Compound; Space group; Functional; Computed band gap [eV]
KClF₂; R3̄m; DFT (LDA); 3.02